DFT results

* corundum (Al2O3), N-on-O substitution adjacent to Cu at an interstitial site (N_{O}–Cu_{i}): HSE pair binding energy (positive = bound) for Fermi energy at mid-gap 1.07 eV, pair binding energy (positive = bound) for neutral pair from neutral constituents 5.84 eV